First-principles data

r²SCAN+rVV10, against HSE06's band edges predicts that Sb on Sn's site in Ag2CdSnSe2S2 in C2 has a defect donor level below the conduction band edge of 0.30 eV, an acceptor ionization energy of 0.99 eV, a depth of the defect's deepest level from the nearer band edge of 0.30 eV, a defect emission peak energy of 0.42 eV and a defect capture barrier Eb (classical) of 0.14 eV.